formula & symmetry & case & theory & result \\
\hline
tetragonal Sc$_{2}$CoGa & #123 & - & r2SCAN meta-GGA & density of states within about 0.2 eV of the Fermi level 0.460 states/eV per atom; mean Fermi velocity 4.392 10⁵ m/s; spin polarisation near the Fermi level 15.64 %; shear modulus (Hill average) 52.33 GPa; Young's modulus (Hill average) 131.8 GPa; elastic constant C11 141.3 GPa \\
BaZn2Si2 & I4/mmm & (100) surface, 6.7 Å film & DFT-LDA & density of states within about 0.2 eV of the Fermi level 0.434 states/eV per atom \\
orthorhombic HfTaWMo & #47 & - & rSCAN & density of states within about 0.2 eV of the Fermi level 1.176 states/eV per atom; mean Fermi velocity 5.227 10⁵ m/s \\
orthorhombic RePd$_{2}$ & #63 & - & DFT-LDA & density of states within about 0.2 eV of the Fermi level 0.743 states/eV per atom \\